First-principles data

| Crystal | Symmetry | System | measured | Functional | Remark | Calculated band gap [eV] |
|---|---|---|---|---|---|---|
| monoclinic TlAcGeS₄ | P2₁/m | - | - | HSE06 | - | 2.95 |
| rhombohedral Lu₃Fe₂Co₆Ni | R3̄m | in the Y₃Fe₂Co₆Ni lattice | - | r2SCAN | - | 0.00 |
| SrHfPt2 | P4/mmm | - | - | HISS | - | 0.00 |
| Mg2Sn2HgTe5 | P1 | on the lattice of Cd2Sn2HgTe5 | - | HSE06 | - | 0.00 |
| BaSi2 | P4332 | +2% biaxial strain in the (111) plane, other dimensions held | unstrained BaSi2 (phase not stated): band gap = 1.3 eV (indirect, approximate) | HSE06 | - | 0.38 |
| monoclinic RbTlCuBr₄ | P2₁ | - | - | r2SCAN+U+rVV10 | - | 0.60 |
| C5H4N2O3Te2 | P-1 | - | - | r2SCAN0 | - | 3.70 |
| tetragonal AgCdSbO₄ | I4̄ | in the AgZnSbO₄ lattice | - | TM | doubtful: the gap is so narrow that the bands may be crossed or inverted | 0.05 |
| monoclinic Zr₅TeS₃ | Cm | - | - | r2SCAN | - | 0.00 |
| tetragonal K₃In₂Br₅ | I4/mmm | (100) biaxial strain, ε∥ = -3.6%, ε⊥ = 0 | - | vdW-DF-cx | - | 1.49 |
| trigonal W(PO₄)₂ | P3̄m1 | - | - | HSE06 | - | 3.10 |
| monoclinic La₂(SO₄)(SeO₃)₂ | C2/c | - | - | HSE06 | - | 5.64 |